DFT results

Crystal & Space group & System & Method & Remark & Result \\
\hline
Fe2Ir & Cmcm & - & r2SCAN meta-GGA & - & magnetic moment per atom 2.3 μB/atom \\
C24H30CdN4O10S2 & C2 & - & HSE06 hybrid DFT & - & calculated minimum direct band gap 5.14 eV; calculated band gap with SOC 5.14 eV \\
SiC(110) [F-43m] grown on Ca4As2O(001) & - & - & r2SCAN+rVV10 & - & work of separation per unit area 1.84 J/m2; minimum interfacial distance 2.34 Å; interface dipole barrier 2.51 eV \\
TiW2Mn & P4/nmm & - & r2SCAN meta-GGA & - & nearest-neighbour bond length d(Ti–Mn) 2.60 Å; nearest-neighbour bond length d(W–Mn) 2.64 Å; shortest W–W distance 2.69 Å \\
MoNi2Ru & P4/mmm & - & MACE-MPA-0 (machine-learned potential) & - & bulk modulus B 240 GPa \\
gamma-calcium orthogermanate & - & oxygen self-interstitial & r2SCAN with HSE06 band edges & - & charge-state transition level (2−/−) referenced to the VBM 3.23 eV; charge-state transition level (2−/−) under the CBM 2.24 eV \\
AgAlSnSe4 & Imma & - & r2SCAN meta-GGA & - & C11 96.3 GPa; C12 32.9 GPa; C13 53.6 GPa; C22 114 GPa; C23 59.3 GPa; C33 80.5 GPa \\
CrPd6Sb & P4/mmm & - & r2SCAN meta-GGA & metallic, and in good metals electrons carry most of the heat & bulk-to-shear modulus ratio 3.09; P-wave velocity VP 4.66 km s⁻¹; shear-wave speed cs 2.21 km s⁻¹; Debye sound velocity vD 2.49 km s⁻¹; Debye temperature θD 298 K; minimum lattice thermal conductivity 0.81 W/m·K \\
cobalt thiogallate & I-42m & evaluated at temperature T = 300 K & r2SCAN meta-GGA & - & κph ∥ a 18 W/m·K; lattice thermal conductivity along the b axis 18 W/m·K; κph ∥ c 17 W/m·K \\
Ca2FeRhO6 & P-1 & (010) face, outermost layer CaO (out of CaO2), subsurface O, Fe, O, CaO2 and Rh & r2SCAN meta-GGA & - & work function Φ 4.5 eV \\
TiNi6Cd & P4/mmm & - & PBEsol+SOC & - & magnetic moment per atom 0.1 μB/atom \\
CsMoTeO6 & P312 & (11-20) face, 8.0 Å thin film & DFT (PBEsol) & - & work function Φ 5.7 eV \\
Y2OS2 & P21/c & S on O's site & DD-RSH-CAM & - & charge-state transition level (0/2+) referenced to the VBM 1.02 eV; charge-state transition level (0/2+) under the CBM 3.03 eV \\
KPrF4 & Pnma & evaluated at temperature T = 600 K & r2SCAN meta-GGA & - & median group velocity of heat-carrying phonons along the direction of lowest thermal conductivity 1.8 km s⁻¹; median lifetime of phonons carrying heat along the worst-conducting direction 5.1 ps \\
Ba2PdPt4Sb3 & P-4m2 & - & r2SCAN meta-GGA & - & density of states at the Fermi level with spin-orbit coupling 0.54 per eV per atom \\
Fr2UI6 & Fm-3m & - & r2SCAN+U shifted to the HSE06 gap & - & RI (long-wavelength limit) 1.92; high-frequency dielectric constant 3.70; RI at 589 nm 2.00; photon energy hν at the 1 per micron onset of direct absorption 2.75 eV; calculated onset–gap separation (E_onset − E_gap) 0.14 eV; photon energy hν at the 10 per micron onset of direct absorption 4.24 eV \\
Pr2Au3Sb & Pmm2 & - & r2SCAN, from the optical spectrum & - & Drude plasma frequency 3.39 eV \\
Na2AgYCl6 & R3 & - & r2SCAN+rVV10 & - & ΔEf -2.1 eV/atom \\
SrFe3Ge2 & P63/mmc & - & r2SCAN meta-GGA & - & ħω_p (intraband, unscreened) 4.25 eV; minimum unscreened plasma energy over polarizations 1.48 eV; lowest plasmon excitation energy 14.86 eV; −ε′/ε″ (633 nm) 0.35; αs (opaque sample) 46 %; daylight transmission at 10 nm thickness 42 % \\
La2Ga4Al3 & Cmce & - & r2SCAN meta-GGA & - & worst-axis ρ0λ 29.4 ×10⁻¹⁶ Ω m² \\
CdGaON & Pca2_1 & fluorine at the oxygen position & r2SCAN with HSE06 band edges & - & charge-state transition level (0/+) referenced to the VBM 1.63 eV; donor ionization energy (0/+) 0.02 eV \\
HfNb2Ge2 & P4/mbm & - & r2SCAN meta-GGA & - & avg. Bader vol. (Hf) 15.6 Å3; avg. Bader vol. (Nb) 16.5 Å3; avg. Bader vol. (Ge) 18.8 Å3 \\
HfO2 & Pca21 & H substituting for O (4-fold site), 1 in 16 & SevenNet-0 (machine-learned potential) & - & substitution energy 5.4 eV \\
SmMn2Si2 & I4/mmm & - & r2SCAN meta-GGA & - & non-4f contribution to the total magnetic moment 0.00 μB per formula unit \\
BWO & C2/m & - & DFT (PBEsol) & doubtful & electron effective mass m* 2.22 m_0 \\
Ga2Al2P3Sb & C2 & external pressure of 3 GPa & HSE06 hybrid DFT & - & lowest zone-center optical phonon frequency (negative if imaginary) 93.01 1/cm \\
mercury(I) monofluorophosphate & Ibam & - & r2SCAN meta-GGA & - & static dielectric constant 9 \\
strontium thioaluminate & Cccm & evaluated at temperature T = 600 K & r2SCAN meta-GGA & - & lattice contribution to the thermal conductivity 2.2 W/m·K; lattice thermal conductivity without isotope scattering 2.2 W/m·K; lattice thermal conductivity κL for 100 nm grains 1.8 W/m·K; lattice thermal diffusivity (D_lat) 1.3 mm²/s; isochoric volumetric heat capacity 1.68 MJ/(m³ K); Cv-weighted anharmonic phonon linewidth as % of frequency 3.4 \\
Nb4ZnSnC2 & P-6m2 & - & r2SCAN meta-GGA & - & avg. Bader vol. (Nb) 14.0 Å3; avg. Bader vol. (Zn) 19.4 Å3; avg. Bader vol. (Sn) 23.4 Å3; avg. Bader vol. (C) 11.4 Å3 \\
Ti3GaB & Pm-3m & - & PET-MAD-S 1.6 (machine-learned potential) & - & mean atomic volume 15 Å³/atom \\
Ta3Nb3Pt2 & R32 & (10-10) face, 6.3 Å thin film & HSE06 hybrid DFT & - & work function Φ 4.0 eV \\
Fe3Zn10 & Fmm2 & - & r2SCAN meta-GGA & - & magnetisation μ0M 0.47 T; spin polarization at EF -49 % \\